Computed values

When CdSnSeTe (Pmn2₁, #31) is calculated with r²SCAN+rVV10, the volume of the conventional unit cell is 217.7 Å³ and the number of formula units Z is 2.

We ran r2SCAN on Sc₂Ca₂CAs₂ (I4/mmm, #139) and found that its volume of the conventional unit cell (Z = 2) is 293.4 Å³ and its volume per atom is 20.96 Å³.